At the VASP (HSE06 on PBE+U geometries) level, the carbon–germanium defect pair in the GaN lattice shows a trap level above the valence band edge of 0.3377 eV, a capture barrier for holes of 0.000737 eV, a common logarithm of the hole capture coefficient C_h of -6.35 cm³/s and a photoluminescence energy of 2.57 eV.
According to GGA-PBEsol, hcp Cd has a lowest zone-center optical phonon frequency (negative if imaginary) of 37.99 cm^-1.
At the r²SCAN level, HfPt2Zn in Fm-3m shows a mass per unit volume of 16.15 g/cm^3, an E_coh of 5.72 eV/atom and a density of states at the Fermi level of 0.43 per eV per atom.
At the LDA (VWN) level, MnCo in P-6m2 (ε_[0001] = -1.5%, uniaxial) shows a near-Fermi-level density of states (DOS, window half-width ≈ 0.2 eV) of 1.270 states/eV per atom and an average band velocity magnitude at E_F of 3.217 10⁵ m/s.
According to r²SCAN, 3R-LiTiS2 in R-3m has a calculated bandgap energy of 0.00 eV.
According to r²SCAN, Na2SrSn in F-43m has a mass per unit volume of 3.39 g/cm^3, a decomposition energy (negative if stable) of 40 meV per atom and an E_coh of 2.19 eV/atom.
According to GGA-PBEsol, Ti3SnC2 in R3m has an e-ph-limited resistivity at room temperature, minimised over current direction of 9.24 μΩ cm, a ratio of the resistivity along the least conductive direction to that along the most conductive of 1.81, a resistivity due to phonon scattering at 77 K, calculated with Ziman's formula of 0.89 μΩ cm, a relative temperature coefficient of the electron-phonon resistivity, d(ln ρ)/dT, at room temperature of 0.45 % per K, an electron momentum relaxation time at room temperature (Drude model) of 29.1 fs and an unscreened plasma energy ħω_p calculated with the PBEsol functional of 3.94 eV.
According to HSE, CaMn2F6 in Immm has a calculated lowest direct bandgap of 5.87 eV.